First-principles data

Formula; Space group; Case; Method; Remark; Result; experiment
Fe2PdPt; P4/mmm; double counting: fixed, bands: r2scan, kelvin: 600; r2SCAN+DMFT at 600 K with a fixed double counting; -; "magnetic-ion character at the poorer band edge in DMFT, set to 0 if gapless or if a wide band determines the gap 0.00 %; mean long-time local moment on iron in dynamical mean-field theory 2.63 μB"; -
MnP₂O₆; C2/c, no. 15; -; r2SCAN+U; -; maximum integrated spin magnetization within an atomic sphere 4.21 μB; -
Sn₂HfMg(10-10) surface; R-3m, no. 166; 8.6 Å thick layer; MACE-MPA-0 (machine-learned potential); -; surface energy γ 0.8 J/m^2; -
EuThPd2; P21/m; -; DFT-r2SCAN; -; DOS at E_F 0.77 per eV per atom; -
AlLa₅S₄; I4/m, no. 87; -; r2SCAN+rVV10; -; "bare conduction-electron plasma energy E_p 2.99 eV; minimum unscreened plasma energy over polarizations 2.70 eV; lowest plasmon frequency 11.86 eV; localized surface plasmon resonance quality factor −ε_1/ε_2 at 633 nm 0.12; solar absorptance of an opaque sample 53 %; visible light transmission (VLT) through a 10 nm film 54 %"; -
half-Heusler NiErSb; F-43m, no. 216; -; DFT-r2SCAN; -; "largest linear electro-optic coefficient 2.56 pm/V; maximum electro-optic figure of merit n³r 173 pm/V; maximum n³r/ε with ε along the applied field 8.83 pm/V; index of refraction (n) 4.074"; -
Ir₂SmGe₂; P4/nmm, no. 129; -; DFT-r2SCAN; -; "relative increase in electrical resistivity with temperature at 300 K 0.35 % per K; 77 K resistivity 10 uOhm cm; resistivity of a 8 nm nanowire along the most favorable of the three axes at 300 K 49 uOhm cm; current-weighted electron mean free path at 300 K 3.5 nm; τ_Drude (300 K) 6.2 fs; Wiedemann–Franz electronic thermal conductivity at 300 K 15 W/m·K"; -
C₂₀H₂₀N₆O₈Zn; P-1, no. 2; -; DFT-HSE06; -; "calculated E_g (direct) 3.88 eV; bandgap calculated with spin–orbit coupling (SOC) 3.85 eV"; -
CsSc3In2Se6; P-1; -; DFT-r2SCAN; -; magnetic moment 0.0 μB per atom; -
Cu2NiCr3Se8; R-3m; -; DFT-r2SCAN; -; maximum integrated spin magnetization within an atomic sphere 2.82 μB; -
NaNO2; Imm2; -; BLYP; -; calculated E_g 2.5 eV; optical gap 3.14 eV (293 K)
Hf₇GdHO₁₅; P1, no. 1; -; DFT-r2SCAN; -; "modulus of rigidity 88 GPa; elastic modulus 230 GPa"; -
La3BiO2; I4/mmm; -; r2SCAN, for the best-conducting or the mean polarisation; above a zero of ε1 at 1.68 eV that is too damped to count; energy of the first plasmon for the polarisation of highest conductivity or averaged over polarisations 13.03 eV; -
KIBrF; R3m, no. 160; -; r2SCAN+rVV10; -; "F 2p orbital occupancy per atom 5.6; F 2p-band center vs. VBM (occupied states) -3.82 eV"; -
FeNi4Ga; C2/m; -; DFT-r2SCAN; -; "modulus of rigidity 73.5 GPa; elastic modulus 196 GPa; Poisson's coefficient ν 0.33; mass per unit volume 8.91 g/cm^3; modulus of hydrostatic compression 193 GPa; A^U 1.9"; -
MgK₂HF₃; Immm, no. 71; -; DFT-r2SCAN; -; electron effective mass 0.81 m0; -